First-principles data

PBEsol+DMFT run on Y3CoAl3Sn2 (P-62m) finished: Sommerfeld coefficient γ = 7.731 mJ/(mol K²)
DFT-r2SCAN run on Hf2RuSi2 (C2/m) finished: ΔE_hull = 30 meV atom⁻¹, crystal binding energy relative to isolated atoms = 6.58 eV atom⁻¹, density of states at the Fermi level = 0.35 per eV per atom, band value of the electronic specific heat coefficient = 4.15 mJ/(mol K²), density ρ = 10.39 g/cm^3, E_form (SOC) = -0.911 eV atom⁻¹